{"formula": "C6H14Cl2N8Sn", "sg": "P2_1/c, no. 14", "xc": "r2SCAN+rVV10", "average atomic basin volume of tin from Bader analysis [Å^3]": 13.8, "average atomic basin volume of carbon from Bader analysis [Å^3]": 9.6, "average atomic basin volume of nitrogen from Bader analysis [Å^3]": 13.6, "average atomic basin volume of hydrogen from Bader analysis [Å^3]": 5.4, "average atomic basin volume of chlorine from Bader analysis [Å^3]": 34.3}
{"formula": "Ru2Rh5Pt5", "sg": "C2/m, no. 12", "xc": "DFT-r2SCAN", "average atomic basin volume of ruthenium from Bader analysis [Å^3]": 13.2, "average atomic basin volume of rhodium from Bader analysis [Å^3]": 13.6, "average atomic basin volume of platinum from Bader analysis [Å^3]": 15.6}
{"formula": "La4RhZn", "sg": "F-43m, no. 216", "xc": "DFT-r2SCAN", "average atomic basin volume of lanthanum from Bader analysis [Å^3]": 29.0, "average atomic basin volume of rhodium from Bader analysis [Å^3]": 29.1, "average atomic basin volume of zinc from Bader analysis [Å^3]": 29.2}
{"formula": "Mg3Ni2Si3", "sg": "Cmcm, no. 63", "xc": "DFT-r2SCAN", "average atomic basin volume of magnesium from Bader analysis [Å^3]": 5.9, "average atomic basin volume of nickel from Bader analysis [Å^3]": 18.0, "average atomic basin volume of silicon from Bader analysis [Å^3]": 22.3}
{"formula": "C30H26N12S2", "sg": "P-1, no. 2", "xc": "r2SCAN+rVV10", "average atomic basin volume of carbon from Bader analysis [Å^3]": 9.2, "average atomic basin volume of hydrogen from Bader analysis [Å^3]": 5.8, "average atomic basin volume of nitrogen from Bader analysis [Å^3]": 17.3, "average atomic basin volume of sulfur from Bader analysis [Å^3]": 30.5}
{"formula": "Cu2HgMnS4", "sg": "I-42m, no. 121", "xc": "DFT-r2SCAN", "average atomic basin volume of copper from Bader analysis [Å^3]": 13.2, "average atomic basin volume of mercury from Bader analysis [Å^3]": 23.5, "average atomic basin volume of manganese from Bader analysis [Å^3]": 12.5, "average atomic basin volume of sulfur from Bader analysis [Å^3]": 24.0}
{"formula": "Fe6ZnInN2", "sg": "R-3m", "xc": "DFT-r2SCAN", "average atomic basin volume of iron from Bader analysis [Å^3]": 11.2, "average atomic basin volume of zinc from Bader analysis [Å^3]": 14.2, "average atomic basin volume of indium from Bader analysis [Å^3]": 17.1, "average atomic basin volume of nitrogen from Bader analysis [Å^3]": 8.8}
{"formula": "SrPd4As6", "sg": "C2/c", "xc": "DFT-r2SCAN", "average atomic basin volume of strontium from Bader analysis [Å^3]": 18.9, "average atomic basin volume of palladium from Bader analysis [Å^3]": 19.8, "average atomic basin volume of arsenic from Bader analysis [Å^3]": 19.9}
{"formula": "AgSeO3", "sg": "P2_1/m, no. 11", "xc": "r2SCAN+rVV10", "average atomic basin volume of silver from Bader analysis [Å^3]": 17.8, "average atomic basin volume of selenium from Bader analysis [Å^3]": 12.4, "average atomic basin volume of oxygen from Bader analysis [Å^3]": 13.4}
{"formula": "HoCo6Ge6", "sg": "P6/mmm, no. 191", "xc": "DFT-r2SCAN", "average atomic basin volume of holmium from Bader analysis [Å^3]": 14.0, "average atomic basin volume of cobalt from Bader analysis [Å^3]": 11.5, "average atomic basin volume of germanium from Bader analysis [Å^3]": 14.9}
{"formula": "C2H5Cu2N5O5S", "sg": "P2_1/c, no. 14", "xc": "r2SCAN+rVV10", "average atomic basin volume of copper from Bader analysis [Å^3]": 10.0, "average atomic basin volume of carbon from Bader analysis [Å^3]": 4.9, "average atomic basin volume of oxygen from Bader analysis [Å^3]": 15.2, "average atomic basin volume of nitrogen from Bader analysis [Å^3]": 12.4, "average atomic basin volume of hydrogen from Bader analysis [Å^3]": 3.0, "average atomic basin volume of sulfur from Bader analysis [Å^3]": 3.6}
{"formula": "CoNi7Cu4", "sg": "P-3m1, no. 164", "xc": "DFT-r2SCAN", "average atomic basin volume of cobalt from Bader analysis [Å^3]": 10.4, "average atomic basin volume of nickel from Bader analysis [Å^3]": 10.8, "average atomic basin volume of copper from Bader analysis [Å^3]": 10.8}
{"formula": "SrRh2Ga9", "sg": "P6/mmm, no. 191", "xc": "DFT-r2SCAN", "average atomic basin volume of strontium from Bader analysis [Å^3]": 20.7, "average atomic basin volume of rhodium from Bader analysis [Å^3]": 18.7, "average atomic basin volume of gallium from Bader analysis [Å^3]": 18.2}
{"formula": "AgAsS", "sg": "Pnma", "xc": "DFT-r2SCAN", "average atomic basin volume of silver from Bader analysis [Å^3]": 22.6, "average atomic basin volume of arsenic from Bader analysis [Å^3]": 22.7, "average atomic basin volume of sulfur from Bader analysis [Å^3]": 24.9}
{"formula": "CaRhIr2Al4", "sg": "R-3m, no. 166", "xc": "DFT-r2SCAN", "average atomic basin volume of calcium from Bader analysis [Å^3]": 14.3, "average atomic basin volume of rhodium from Bader analysis [Å^3]": 20.2, "average atomic basin volume of iridium from Bader analysis [Å^3]": 34.1, "average atomic basin volume of aluminum from Bader analysis [Å^3]": 7.7}
{"formula": "AgPtF4", "sg": "I4/mcm, no. 140", "xc": "DFT-r2SCAN", "average atomic basin volume of silver from Bader analysis [Å^3]": 17.8, "average atomic basin volume of platinum from Bader analysis [Å^3]": 16.1, "average atomic basin volume of fluorine from Bader analysis [Å^3]": 12.6}
{"formula": "GdCu4Al8", "sg": "I4/mmm", "xc": "DFT-r2SCAN", "average atomic basin volume of gadolinium from Bader analysis [Å^3]": 17.7, "average atomic basin volume of copper from Bader analysis [Å^3]": 18.3, "average atomic basin volume of aluminum from Bader analysis [Å^3]": 13.0}
{"formula": "Rh3PtSn", "sg": "P-1, no. 2", "xc": "DFT-r2SCAN", "average atomic basin volume of rhodium from Bader analysis [Å^3]": 15.0, "average atomic basin volume of platinum from Bader analysis [Å^3]": 16.8, "average atomic basin volume of tin from Bader analysis [Å^3]": 14.2}
{"formula": "Ni9CuSb2", "sg": "P4/mmm", "xc": "DFT-r2SCAN", "average atomic basin volume of nickel from Bader analysis [Å^3]": 11.2, "average atomic basin volume of copper from Bader analysis [Å^3]": 10.7, "average atomic basin volume of antimony from Bader analysis [Å^3]": 16.0}
{"formula": "NbV2Rh", "sg": "P4_2/mmc, no. 131", "xc": "DFT-r2SCAN", "average atomic basin volume of niobium from Bader analysis [Å^3]": 14.4, "average atomic basin volume of vanadium from Bader analysis [Å^3]": 11.7, "average atomic basin volume of rhodium from Bader analysis [Å^3]": 21.0}
{"formula": "ScPtZn3", "sg": "P2_1/m, no. 11", "xc": "DFT-r2SCAN", "average atomic basin volume of scandium from Bader analysis [Å^3]": 11.4, "average atomic basin volume of platinum from Bader analysis [Å^3]": 23.6, "average atomic basin volume of zinc from Bader analysis [Å^3]": 14.8}
{"formula": "SrMg6Si2", "sg": "P4/mmm, no. 123", "xc": "DFT-r2SCAN", "average atomic basin volume of strontium from Bader analysis [Å^3]": 19.9, "average atomic basin volume of magnesium from Bader analysis [Å^3]": 17.1, "average atomic basin volume of silicon from Bader analysis [Å^3]": 40.6}
{"formula": "Ca3NiAl3Si2", "sg": "P-62m", "xc": "DFT-r2SCAN", "average atomic basin volume of calcium from Bader analysis [Å^3]": 13.3, "average atomic basin volume of nickel from Bader analysis [Å^3]": 24.6, "average atomic basin volume of aluminum from Bader analysis [Å^3]": 15.4, "average atomic basin volume of silicon from Bader analysis [Å^3]": 32.5}
{"formula": "Ba4RhO6", "sg": "R-3c, no. 167", "xc": "DFT-r2SCAN", "average atomic basin volume of barium from Bader analysis [Å^3]": 23.7, "average atomic basin volume of rhodium from Bader analysis [Å^3]": 11.1, "average atomic basin volume of oxygen from Bader analysis [Å^3]": 14.2}